orthorhombic C10H6OS2 [No. 19] by r2SCAN+rVV10 shifted to the HSE06 gap → n(0) 1.99, optical dielectric constant 3.96, 589 nm refractive index 2.15, Δn(λ → ∞) 0.144, Δn(589 nm) 0.283, reciprocal dispersive power 6.3
monoclinic BiCuO2 [No. 11] by r2SCAN+rVV10 shifted to the HSE06 gap → n(0) 2.48, optical dielectric constant 6.17, 589 nm refractive index 2.75, Δn(λ → ∞) 0.194, Δn(589 nm) 0.418, absorption threshold for vertical transitions at α = 1 μm⁻¹ 2.24 eV
monoclinic TlV3O8 [No. 11] by r2SCAN shifted to the HSE06 gap → n(0) 2.28, optical dielectric constant 5.22, 589 nm refractive index 2.41, Δn(λ → ∞) 0.146, Δn(589 nm) 0.199, reciprocal dispersive power 13
monoclinic CsAuSe2S [No. 15] by r2SCAN+rVV10 shifted to the HSE06 gap → n(0) 2.49, optical dielectric constant 6.22, 589 nm refractive index 2.81, Δn(λ → ∞) 0.280, Δn(589 nm) 0.377, absorption threshold for vertical transitions at α = 1 μm⁻¹ 2.35 eV
triclinic C30H28Co2N6O10 [No. 2] by r2SCAN+rVV10 shifted to the HSE06 gap → n(0) 1.73, optical dielectric constant 2.98, 589 nm refractive index 1.76, Δn(λ → ∞) 0.230, Δn(589 nm) 0.254, reciprocal dispersive power 30
triclinic C9H13F6N2O2PRu [No. 1] by r2SCAN+rVV10 shifted to the HSE06 gap → n(0) 1.66, optical dielectric constant 2.77, 589 nm refractive index 1.69, Δn(λ → ∞) 0.146, Δn(589 nm) 0.167, reciprocal dispersive power 39
tetragonal Ag4ZrS4 [No. 121] by r2SCAN shifted to the HSE06 gap → n(0) 2.49, optical dielectric constant 6.21, 589 nm refractive index 2.67, Δn(λ → ∞) 0.067, Δn(589 nm) 0.070, absorption threshold for vertical transitions at α = 1 μm⁻¹ 2.88 eV
orthorhombic BiCdVO5 [No. 33] by r2SCAN shifted to the HSE06 gap → n(0) 2.17, optical dielectric constant 4.69, 589 nm refractive index 2.24, Δn(λ → ∞) 0.018, Δn(589 nm) 0.016, reciprocal dispersive power 21